Nb2MoGe2 in P4/mbm; anisotropic Eliashberg theory in PBEsol; superconducting critical temperature Tc (anisotropic Migdal–Eliashberg) 3.9 K